Calculated properties

When Mn2LiP3O10 in P21/m, no. 11 is calculated with r2SCAN+U, the net magnetic moment is 0.00 μB per formula unit. When lanthanum rhodium telluride (La6Rh3Te) in P21/m, no. 11 is calculated with r2SCAN+rVV10, the total spin moment is 0.00 μB/formula unit. When titanium tantalum gold boride (TiTaAuB) in Cmcm, no. 63 is calculated with DFT (PBEsol), the magnetic moment is 0.00 μB/formula unit. When the Sc-Mn-Pd compound Sc3Mn2Pd in P4/mmm, no. 123 is calculated with PBEsol+SOC (remark: another spin order may be lower), the total moment μ_tot is 3.33 μB per formula unit. When platinum bromide (PtBr2) in R-3m, no. 166 is calculated with r2SCAN+rVV10, the total magnetic moment per formula unit is 0.00 μ_B. We ran r2SCAN+rVV10 on YPoCl in Pmmn and found that its magnetic moment is 0.00 μB/formula unit. When calcium tin ruthenium oxide (CaSnRuO6) in P-31c, no. 163 is calculated with r2SCAN meta-GGA, the total spin moment is 2.00 μB/formula unit. We ran DFT (PBE) on lanthanum nickel carbide (La4Ni13C4) in Cmmm, no. 65 and found that its total magnetic moment is 0.00 μB/formula unit. We ran r2SCAN+U+rVV10 on CoTeO3 in Pnma, no. 62 and found that its magnetic moment is 0.00 μB/formula unit. When sodium silver scandium oxide (NaAgSc2O4) in P-3m1, no. 164 is calculated with r2SCAN meta-GGA, the total moment μ_tot is 0.00 μB per formula unit. We ran r2SCAN+rVV10 on zirconium tantalum nitride (Zr4TaN4) in I4/m, no. 87 and found that its magnetic moment is 0.00 μB/formula unit. We ran r2SCAN meta-GGA on holmium manganese silicide (HoMn2Si2) in I4/mmm, no. 139 (remark: other calculations of this phase find no net moment) and found that its magnetic moment is 8.53 μB per formula unit. We ran r2SCAN+U on potassium sodium vanadium chloride (KNaV2Cl6) in P312, no. 149 (remark: the magnetic order is undecided) and found that its net magnetic moment is 6.0 μB/formula unit. When Ca3CoC3N3 in P63/m, no. 176 is calculated with r2SCAN meta-GGA, the total magnetic moment per formula unit is 0.00 μ_B. When Ti2Sb3S4 in P21/m, no. 11 is calculated with r2SCAN+D4, the total magnetic moment per formula unit is 0.00 μB. We ran LAK on cadmium cobalt oxide (CdCoO3) in Pm-3m, no. 221 (remark: doubtful; another spin order may be lower) and found that its total magnetic moment is 2.78 μB/formula unit. When sodium chromium oxide (Na3Cr5O8) in P2/m, no. 10 is calculated with r2SCAN+U (remark: the magnetic order is undecided), the total magnetic moment per formula unit is 5.00 μ_B. We ran r2SCAN meta-GGA on PrCuSn2 in Cmcm (remark: 4f moments left out) and found that its total spin moment per formula unit is 0.00 μB. We ran r2SCAN meta-GGA on NaAg2F6 in C2/c and found that its total spin moment per formula unit is 0.00 μB. When PNCl2 in Ibca is calculated with r2SCAN+D4, the magnetic moment is 0.00 μB per formula unit. When CrVTe2I in Pnma is calculated with r2SCAN+rVV10, the net magnetic moment is 6.0 μB per formula unit. We ran r2SCAN meta-GGA on ThCr2Si2-type Pd2SrSb2 and found that its total spin moment per formula unit is 0.00 μB. When Sc3AsSe2 in P-3m1, no. 164 is calculated with r2SCAN meta-GGA, the magnetic moment is 0.00 μB/formula unit. When thallium telluride (Tl2Te3) in Immm, no. 71 is calculated with r2SCAN+rVV10, the total spin moment is 0.00 μB per formula unit.